Calculated properties

* LaInGe (space group Cmcm): r2SCAN meta-GGA energy of formation -0.74 eV per atom
* YTi2Ru3 intermetallic (space group P4/mmm): r2SCAN meta-GGA energy of formation -0.61 eV per atom
* Mg6GeSb (space group P4/nmm): vdW-DF-cx energy of formation -0.20 eV per atom
* SrReN3 (space group C2/c): r2SCAN+rVV10 energy of formation -0.71 eV per atom